Calculated properties

1. cubic AlZn3 [No. 221]: r²SCAN r.m.s. velocity on the Fermi surface 16.19 10⁵ m/s, plasma frequency along the a axis 11.42 eV, b-axis plasma frequency 11.42 eV, plasma frequency ω_p along c 11.42 eV
2. Y2Zn3 [Immm]: r²SCAN r.m.s. velocity on the Fermi surface 4.27 10⁵ m/s, plasma frequency along the a axis 2.95 eV, b-axis plasma frequency 4.00 eV, plasma frequency ω_p along c 5.20 eV